When C20H32CdN4O6S2 [P-1, no. 2] is calculated with r2SCAN+rVV10, the C44 is 15.1 GPa, the C55 is 6.4 GPa, the C66 is 6.9 GPa, the C14 is 1.0 GPa, the C15 is 0.7 GPa and the C16 is -1.5 GPa.

When Y5AsS4 [Immm, no. 71] is calculated with r²SCAN, the C44 is 33.4 GPa, the C55 is 99.2 GPa and the C66 is 31.7 GPa.

When Ag2MgGeO4 [I-4, no. 82] is calculated with r²SCAN, the C11 is 124 GPa, the C12 is 112 GPa, the C13 is 93.1 GPa, the C33 is 109 GPa, the C44 is 7.4 GPa and the C66 is 33.1 GPa.

When La3Ru2Si4 [C2/m, no. 12] is calculated with r²SCAN, the C44 is 38.7 GPa, the C55 is 45.3 GPa, the C66 is 60.3 GPa, the C15 is 12.3 GPa, the C25 is -1.6 GPa and the C35 is -9.6 GPa.

When Hf2ZrNi4Bi2Sb2 [I-42m, no. 121] is calculated with r²SCAN, the C11 is 211 GPa, the C12 is 68.6 GPa, the C13 is 64.6 GPa, the C33 is 200 GPa, the C44 is 59.1 GPa and the C66 is 65.7 GPa.

We ran r2SCAN+U on MnF3 [C2/c, no. 15] and found that its C44 is 33.7 GPa, its C55 is 45.3 GPa, its C66 is 11.6 GPa, its C15 is 15.1 GPa, its C25 is -18.4 GPa and its C35 is 6.5 GPa.

We ran r²SCAN on ordered Ba0.5Sr0.5NbO3 [P4/mmm, no. 123] and found that its C11 is 357 GPa, its C12 is 103 GPa, its C13 is 102 GPa, its C33 is 360 GPa, its C44 is 76.2 GPa and its C66 is 78.3 GPa.

When BaMgZn [C2/m, no. 12] is calculated with r²SCAN, the C44 is 14.3 GPa, the C55 is 6.0 GPa, the C66 is 14.3 GPa, the C15 is 3.6 GPa, the C25 is 0.9 GPa and the C35 is -6.9 GPa.

We ran r²SCAN on Pd6CuIn5 [Immm, no. 71] and found that its C11 is 207 GPa, its C12 is 132 GPa, its C13 is 79.5 GPa, its C22 is 148 GPa, its C23 is 128 GPa and its C33 is 201 GPa.

When Y4PtAg3 [Pmm2, no. 25] is calculated with r²SCAN, the C44 is 26.2 GPa, the C55 is 1.6 GPa and the C66 is 37.0 GPa.

We ran r2SCAN+rVV10 on La6Co2Pd [P-31m, no. 162] and found that its C11 is 38.6 GPa, its C12 is 15.3 GPa, its C13 is 10.9 GPa, its C33 is 26.8 GPa, its C44 is 3.2 GPa and its C15 is 2.8 GPa.

When La5Co4 [C2/m, no. 12] is calculated with r²SCAN, the C46 is 2.7 GPa.

We ran r2SCAN+rVV10 on ordered NiTe1.5Se0.5 [C2/m, no. 12] and found that its C11 is 71.9 GPa, its C12 is 28.3 GPa, its C13 is 50.1 GPa, its C22 is 143 GPa, its C23 is 53.6 GPa and its C33 is 91.4 GPa.

When MgSb2Se4 [C2/m, no. 12] is calculated with r2SCAN+rVV10, the C11 is 42.1 GPa, the C12 is 21.2 GPa, the C13 is 11.4 GPa, the C22 is 78.3 GPa, the C23 is 12.6 GPa and the C33 is 28.6 GPa.

When SrSe3 [P-42_1m, no. 113] is calculated with r2SCAN+rVV10 and r2SCAN, the C11 is 70.6 GPa, the C12 is 41.0 GPa, the C13 is 18.6 GPa, the C33 is 73.6 GPa, the C44 is 23.6 GPa and the C66 is 41.9 GPa.

We ran r2SCAN+rVV10 on C4H3Cl4O4Rb [P-1, no. 2] and found that its C11 is 28.2 GPa, its C12 is 8.9 GPa, its C13 is 6.7 GPa, its C22 is 25.0 GPa, its C23 is 8.5 GPa and its C33 is 27.4 GPa.